First-principles data

Formula, Symmetry, Case, Method, Remark, Result
NpPb2TlCl8, No. 47, -, r2SCAN+rVV10, -, calculated band gap 1.9 eV
Sn2Zr3Se8, No. 12, "substitutional fluorine impurity at the selenium site, Wyckoff 4i, at 0.38 0 0.56 in direct coordinates", HSE, -, transition level above valence band (+1/0) 0.90 eV; transition level below conduction band (+1/0) 0.00 eV
WRhCr2O8, No. 65, -, r2SCAN + spin-orbit coupling, -, "orbital moments (spins along c, Cr) -0.034 μB; orbital moments (spins along c, Rh) 0.019 μB; orbital moments (spins along b, Cr) -0.026 μB; orbital moments (spins along b, Rh) -0.014 μB"
CdAg2SiSe4, No. 121, cadmium on the silver site, r2SCAN+rVV10 with HSE06 band edges, -, transition level below conduction band (+1/0) 0.02 eV
Cu2ScGdO2Te2, No. 99, -, AM05+U, -, mean electron mass 0.99 electron masses
Hf(HPO4)2·H2O, P21/c, "Cl on O's site, site 4e at 0.27 0.72 0.77", HSE, -, transition level above valence band (+1/-1) 4.45 eV; transition level below conduction band (+1/-1) 3.22 eV
In2C3N6, R32, -, GGA-PBEsol, -, energy of formation 0.1 eV per atom
Zn5Ir2Ni, No. 139, -, r²SCAN, -, calculated band gap 0.0 eV
Mo5Ti2Nb, No. 139, -, r2SCAN+SOC, -, volume 16 Å³ per atom
Zr7Sr2O16, No. 148, "zirconium on the strontium site, at the chemical potential limit most favorable to the defect", r2SCAN with HSE06 band edges, further charges may be stable, formation energy with Fermi level at valence band top (charge +2) -7.22 eV; formation energy with Fermi level at valence band top (charge 0) 1.36 eV
RbAu3Se2, P-3m1, holes, r2SCAN + spin-orbit coupling, -, highest power factor over relaxation time (300 K) 6.0 ×10¹⁰ W/(m K² s); highest power factor over relaxation time (600 K) 19 ×10¹⁰ W/(m K² s); highest power factor over relaxation time (900 K) 35 ×10¹⁰ W/(m K² s)
CeBN2, No. 2, -, HSE, -, calculated band gap 2.1 eV
CrNiMg6O8, No. 123, -, r²SCAN, -, Neel temperature 377 K; mean field temperature 569 K; Curie Weiss temperature -252 K; magnon bandwidth 220 meV; fastest magnon speed 24 km/s; slowest magnon speed 17 km/s
Cu9Mg2Dy, No. 194, -, r²SCAN, -, interband ε2 (3 eV) 8.1; interband ε2 (5 eV) 5.8
Pt6ZrHf, No. 123, -, r²SCAN, -, reflectance (450 nm) 59 %; reflectance (550 nm) 54 %; reflectance (633 nm) 61 %; reflectance (650 nm) 62 %
IrCuGaAl, Cmme, -, r²SCAN, -, shear modulus 93.1 GPa; Young's modulus 240 GPa; Poisson ratio 0.29; density 10.9 g/cm³; hydrostatic bulk modulus 191 GPa; universal anisotropy index 0.19
Pu3K3TeS8, No. 166, -, HSE, -, calculated least direct gap 2.17 eV
Ru5ZrSi4, No. 123, -, SOGGA, -, calculated band gap 0.0 eV
Ga2Ta3(221) surface, No. 127, -, r²SCAN, -, work function 4.5 eV
Fm-3m MgS(100) on Pm-3m BaZrO3(100), -, -, r2SCAN+rVV10 with HSE06 band edges, -, valence offset (film less substrate) 1.53 eV; conduction offset (film less substrate) 0.682 eV
C16H12N2O5Zn, No. 4, -, r2SCAN+rVV10, -, energy of formation -0.3 eV per atom
Ni4AlSb, No. 216, using the MgNi4Sb cell parameters, HSE, -, calculated band gap 0.0 eV
K2Cu5(OH)4Cl8·2H2O, No. 7, -, r²SCAN, -, electron mass (at 2° from c) 6.2 m_e
ML MoTe2 supported on Ni (110), -, -, r2SCAN+rVV10, -, unrelaxed work of separation 1.543 J/m²; spacing 2.125 Å; work function of the contact 4.389 eV; change of vacuum level on adding the sheet -0.051 eV
C8H17N5O5Zn, C2, -, r2SCAN+rVV10, -, mean Bader basin volume (Zn) 10.3 Å³; mean Bader basin volume (C) 7.4 Å³; mean Bader basin volume (O) 17.2 Å³; mean Bader basin volume (N) 12.3 Å³; mean Bader basin volume (H) 4.7 Å³
Ga4CaSr, No. 44, -, r²SCAN, -, elastic constant (C44) 40.6 GPa; elastic constant (C55) 49.1 GPa; elastic constant (C66) 39.9 GPa
UCrAcO6, No. 163, -, r2SCAN+U, -, "electrons per atom (filled shells, Cr 3d) 4.1; band centre from the valence band top (filled shells, Cr 3d) -2.13 eV; electrons per atom (filled shells, Ac 6d) 0.9; band centre from the valence band top (filled shells, Ac 6d) -3.47 eV; electrons per atom (filled shells, Ac 5f) 0.4; band centre from the valence band top (filled shells, Ac 5f) -2.78 eV"
Mn2CoN3, No. 44, -, r²SCAN, -, bulk modulus 159 GPa
MnAg2Se3S, No. 31, -, r2SCAN+rVV10, -, volume 22 Å³ per atom
Na3SbS3(301) surface, No. 198, -, r2SCAN+rVV10, -, surface energy 0.5 J/m²
PbCsO6I, No. 149, using the CsGeO6I cell parameters, r²SCAN, without LO-TO splitting, top optical phonon 725 cm⁻¹
BiSnO2I, No. 107, -, DD-r2SCANH, -, calculated smallest direct gap 2.902 eV